Crystal & Symmetry & Functional & Result \\
\hline
ZrTiGe2 & Pmmn & optB88-vdW & conventional cell volume (8 atoms) 146.1 Å³; volume per atom 18.26 Å³ \\
In2Se5 & Cc & rev-vdW-DF2 & unit cell volume (28 atoms) 773.5 Å³ \\
Hf2SSe3 & P3m1 & rev-vdW-DF2 & unit cell volume (6 atoms) 144.7 Å³ \\
WIr & P4/nmm & PBEsol & volume of the unit cell 119.1 Å³; number of atoms in the cell 8; volume per atom 14.89 Å³ \\
Na2S & P63/mmc & PBEsol+D3(BJ) & cell volume 110.6 Å³; number of atoms in the cell 6 \\
ZrPtZn & P-62m & HSEsol & unit-cell volume 152.4 Å³; number of atoms in the cell 9; volume per atom 16.94 Å³ \\
CdZn5Te6 & R3m & vdW-DF2 & unit cell volume (hexagonal axes) 1204 Å³; number of formula units Z 3 \\
Ba2RhPt3Bi4 & P-4m2 & r2SCAN+rVV10 & unit cell volume (Z = 1) 257.7 Å³; volume per atom 25.77 Å³ \\
Pt3RhCu2Al6 & I4mm & vdW-DF2 & unit cell volume (Z = 2) 365.5 Å³ \\
SbGaAs2 & R3m & rSCAN & volume of the unit cell (hexagonal axes, Z = 3) 358.4 Å³; volume per atom 29.86 Å³ \\
K2NaLiZn2S4 & C222 & WC & cell volume 420.4 Å³; number of formula units Z 2; volume per atom 21.02 Å³ \\
Na8Mg9Al6SiP16 & Cm & r2SCAN & volume of the unit cell 1667 Å³; number of atoms in the cell 80 \\
Sc8Ni2Zn & C2/m & r2SCAN & conventional cell volume 458.0 Å³; number of atoms in the cell 22 \\
Hf6NiRu5 & Immm & r2SCAN & unit cell volume (Z = 2) 402.0 Å³ \\
SrGeWO6 & P312 & r2SCAN & volume of the conventional unit cell (9 atoms) 120.7 Å³ \\
TiCoCuAl & Pmmm & r2SCAN & conventional cell volume 51.32 Å³; number of atoms in the cell 4 \\
Hf4AuSiC2 & P-6m2 & HISS & unit-cell volume 127.1 Å³; number of atoms in the cell 8 \\
K2LaCeO4 & P2/m & r2SCAN+U & unit cell volume (8 atoms) 146.5 Å³ \\
Al6NP2As3 & P3m1 & MACE-MPA-0 (machine-learned potential) & volume of the unit cell 243.9 Å³; number of formula units Z 1 \\
α-Ge3N4 & - & PET-OMAD-S (machine-learned potential) & cell volume V (Z = 4) 348.5 Å³ \\
Mn8Co13Sb8 & I-4m2 & r2SCAN & cell volume (Z = 2) 823.0 Å³ \\
Hf3Ta2Co2 & C2/m & SevenNet-0 (machine-learned potential) & cell volume (14 atoms) 246.4 Å³ \\
CuRuO3 & R-3m & r2SCAN+U & unit cell volume (hexagonal axes) 727.8 Å³; number of atoms in the cell 60; volume per atom 12.13 Å³ \\
GaSCl & R3m & PET-MAD-S 1.6+D3(BJ) (machine-learned potential) & unit cell volume (hexagonal axes) 209.5 Å³; number of formula units Z 3 \\